Simulation summary

crystal, space group, case, functional, remark, relative energy E_rel (reference: Fm-3m ordering) [meV per atom]
Co2 Sc1 Sn1, #123, "P4/mmm ordering, 67% unlike pairs", DFT (LDA), doubtful, 101.8